Calculated properties

Calculations on monoclinic Li2SiS3 (space group Cc) with DFT-HSE06 yield a minimum optical phonon frequency ω_min at the Γ point (imaginary modes negative) of 99.84 cm^-1.

With DFT-r2SCAN, we obtain for orthorhombic CsBaBr3 (space group Pnma) (in the CsPbBr3 lattice) a minimum optical phonon frequency ω_min at the Γ point (imaginary modes negative) of 13.13 cm^-1.